## BiGaCdTe2Se2 (No. 5)
GGA-PBEsol results
unit-cell volume: 382.5 Å³
number of atoms in the cell: 14

## ThSmAs2S2 (No. 51)
GGA-PBE results
unit-cell volume: 266.8 Å³
number of formula units Z: 2
volume per atom: 22.23 Å³

## Lu2Ni2Pb (Cmmm)
r²SCAN results
unit-cell volume (Z = 2): 195.7 Å³
volume per atom: 19.57 Å³

## Ca3NSb (No. 221)
GGA-PBEsol results
unit-cell volume (Z = 1): 110.7 Å³

## Cu8Li (No. 2)
r2SCAN+rVV10 results
unit-cell volume (Z = 1): 102.1 Å³

## MgSc3Co2 (P4/mmm)
r²SCAN results
unit-cell volume: 110.0 Å³
number of formula units Z: 1

## germanium(II) sulfide (GeS) (No. 63)
r2SCAN+rVV10 results
unit-cell volume: 160.4 Å³
number of atoms in the cell: 8
volume per atom: 20.05 Å³

## TaNb8O (Fmmm)
r²SCAN results
unit-cell volume (Z = 4): 674.8 Å³

## PdK4P2Br2 (No. 63)
r2SCAN+rVV10 results
unit-cell volume: 1030 Å³
number of formula units Z: 4
volume per atom: 28.61 Å³

## Al2Ag4MgCa (No. 166)
r²SCAN results
unit-cell volume (hexagonal axes, Z = 3): 456.2 Å³

## Ag2InGaTe4 (I-42m)
r2SCAN+rVV10 results
unit-cell volume (16 atoms): 507.7 Å³
volume per atom: 31.73 Å³

## KAcS2 (Fd-3m)
r2SCAN+rVV10 results
unit-cell volume (Z = 16): 1955 Å³
volume per atom: 30.54 Å³

## Zn2AgCu3Sr4 (No. 8)
GGA-PBEsol results
unit-cell volume: 483.3 Å³
number of formula units Z: 2

## monoclinic aluminum orthoniobate
GGA-PBEsol results
unit-cell volume (Z = 4): 282.0 Å³

## Sn2ZnBeAs4 (No. 82)
r²SCAN results
unit-cell volume: 379.4 Å³
number of atoms in the cell: 16

## TaAg3Te4 (No. 215)
GGA-PBEsol results
unit-cell volume: 251.5 Å³
number of formula units Z: 1